Task: estimate the HSE06 multiphonon capture (equal parabolas, linear coupling) plus radiative capture result for Cd in Al12Ga24N36.
Answer: log10 hole capture coefficient -7.63 cm³/s

Task: estimate the DFT (PBE) result for Tl$_6$SbI$_3$ in Fm-3m, no. 225.
Answer: total magnetic moment per atom 0.00 μB/atom